DFT results

Au2ZnBr4 in No. 121 was studied in r2SCAN+rVV10, where its energy above the convex hull equals 200 meV per atom, its atomization energy per atom equals 2.48 eV/atom, its density equals 6.57 g/cc and its energy of formation including the spin-orbit interaction equals -0.271 eV/atom.

KFrSe5 in No. 8 was studied in r2SCAN+rVV10, where its energy above the convex hull equals 30 meV per atom, its density equals 4.84 g/cc and its energy of formation including the spin-orbit interaction equals -0.673 eV/atom.

C12H19NNiSi in P-1 was studied in r2SCAN+rVV10, where its energy above the convex hull equals 194 meV per atom, its atomization energy per atom equals 4.52 eV/atom and its density equals 1.41 g/cc.

EuZnIO6 in P312 was studied in DFT (r2SCAN), where its energy above the convex hull equals 0.0 meV per atom, its atomization energy per atom equals 3.92 eV/atom, its density equals 6.28 g/cc and its energy of formation including the spin-orbit interaction equals -1.476 eV/atom.

Within DFT (r2SCAN), CuO5Se in No. 14 is found to have an energy above the convex hull of 81 meV per atom, an atomization energy per atom of 3.46 eV/atom and a density of 4.06 g/cc.

Fe2Cl13 in No. 2 was studied in r2SCAN+U+rVV10, where its energy above the convex hull equals 75 meV per atom and its density equals 2.29 g/cc.

MgCu2K3F9 in No. 47 was studied in r2SCAN+U, where its energy above the convex hull equals 24 meV per atom and its density equals 3.77 g/cc.

KTlSrCl6 in P-31c was studied in r2SCAN+rVV10, where its energy above the convex hull equals 43 meV per atom, its atomization energy per atom equals 3.34 eV/atom, its density equals 3.20 g/cc and its energy of formation including the spin-orbit interaction equals -1.874 eV/atom.

Rb3HgCl5 in I4/mcm was studied in r2SCAN+rVV10, where its energy above the convex hull equals 28 meV per atom, its atomization energy per atom equals 2.90 eV/atom, its density equals 3.82 g/cc and its energy of formation including the spin-orbit interaction equals -1.816 eV/atom.

C9H10N2S in No. 2 was studied in r2SCAN+rVV10, where its energy above the convex hull equals 184 meV per atom, its atomization energy per atom equals 4.83 eV/atom and its density equals 1.48 g/cc.

Ag2NaICl6 in No. 1 was studied in r2SCAN+rVV10, where its energy above the convex hull equals 73 meV per atom, its atomization energy per atom equals 2.46 eV/atom, its density equals 3.66 g/cc and its energy of formation including the spin-orbit interaction equals -0.776 eV/atom.

Within r2SCAN+U, BaCoSe2O6 in No. 62 is found to have an energy above the convex hull of 0.0 meV per atom and a density of 4.95 g/cc.

Zn2Sr2Sb2O in No. 194 was studied in DFT (r2SCAN), where its energy above the convex hull equals 0.0 meV per atom, its atomization energy per atom equals 3.38 eV/atom, its density equals 5.55 g/cc and its energy of formation including the spin-orbit interaction equals -1.311 eV/atom.

Within DFT (r2SCAN), wurtzite lanthanum mononitride in No. 186 is found to have an energy above the convex hull of 26 meV per atom, an atomization energy per atom of 5.86 eV/atom and a density of 5.79 g/cc. Experimentally, LaN (Fm-3m) has a cohesive energy of 1205 kJ/mol (heats of formation) and a density of 6.9 g/cm³ (X-ray density).

Within DFT (r2SCAN), Gd3ONSe2 in No. 12 is found to have an energy above the convex hull of 1 meV per atom, an atomization energy per atom of 6.04 eV/atom and a density of 7.30 g/cc.

PuRhMnO6 in No. 15 was studied in r2SCAN+U, where its energy above the convex hull equals 158 meV per atom, its density equals 8.02 g/cc and its energy of formation including the spin-orbit interaction equals -2.080 eV/atom.

Within DFT (r2SCAN), ZnSrSbF in No. 129 is found to have an energy above the convex hull of 0.0 meV per atom, an atomization energy per atom of 3.65 eV/atom, a density of 5.58 g/cc and an energy of formation including the spin-orbit interaction of -1.978 eV/atom.

CaUS3 in Pnma was studied in DFT (r2SCAN), where its energy above the convex hull equals 30 meV per atom, its atomization energy per atom equals 5.33 eV/atom, its density equals 5.41 g/cc and its energy of formation including the spin-orbit interaction equals -2.053 eV/atom.

Within r2SCAN+rVV10, C18H14N4O2S in No. 2 is found to have an energy above the convex hull of 318 meV per atom, an atomization energy per atom of 5.11 eV/atom and a density of 1.51 g/cc.

BeKCl3 in No. 12 was studied in r2SCAN+rVV10, where its energy above the convex hull equals 0.0 meV per atom, its atomization energy per atom equals 3.74 eV/atom and its density equals 2.19 g/cc.

Au2K4IBr in No. 10 was studied in r2SCAN+rVV10, where its energy above the convex hull equals 78 meV per atom, its atomization energy per atom equals 2.76 eV/atom, its density equals 4.21 g/cc and its energy of formation including the spin-orbit interaction equals -0.937 eV/atom.

V2Gd2O7 in No. 2 was studied in r2SCAN+U, where its energy above the convex hull equals 80 meV per atom and its density equals 6.14 g/cc.

Within r2SCAN+rVV10, C4H13GaN2 in No. 2 is found to have an energy above the convex hull of 174 meV per atom, an atomization energy per atom of 3.82 eV/atom and a density of 1.52 g/cc.

Within DFT (r2SCAN), zirconium phosphate sulfate in No. 9 is found to have an energy above the convex hull of 0.0 meV per atom, an atomization energy per atom of 5.95 eV/atom and a density of 2.97 g/cc.